Simulation summary

crystal; symmetry; functional; result
TaAl; P-3m1; DFT (PBEsol); lowest optical phonon at the zone centre (negative if imaginary) -38.05 cm⁻¹
ordered Hf0.5Ti0.5C; I41/amd; DFT (PBEsol); "lowest optical phonon at the zone centre (negative if imaginary) 174.2 cm⁻¹; resistivity from phonons at 300 K (in the basal plane) 18.30 μΩ cm; resistivity from phonons at 300 K (along c) 15.71 μΩ cm; electron-phonon coupling constant λ 0.211; electrons' mean free path at 300 K 18.08 nm"
Pt2Al3; P-3m1; DFT (PBEsol); lowest optical phonon at the zone centre (negative if imaginary) 111.1 cm⁻¹
HfNb3N4; P-6m2; DFT (PBEsol); "lowest optical phonon at the zone centre (negative if imaginary) 99.07 cm⁻¹; resistivity from phonons at 300 K (in the basal plane) 17.76 μΩ cm; resistivity from phonons at 300 K (along c) 92.20 μΩ cm; electron-phonon coupling constant λ 0.210; electrons' mean free path at 300 K 12.52 nm"
InGaAl3Sb5; Imm2; PET-MAD-S 1.6 (machine-learned potential); lowest optical phonon at the zone centre (negative if imaginary) 40.42 cm⁻¹
GaAl4P5; R3m; GFN1-xTB (tight binding); lowest optical phonon at the zone centre (negative if imaginary) 58.39 cm⁻¹
WNb3; P4/mmm; PW91; lowest optical phonon at the zone centre (negative if imaginary) 105.6 cm⁻¹
Ta2CuAl5; P4/mmm; EAM (force field); lowest optical phonon at the zone centre (negative if imaginary) 61.98 cm⁻¹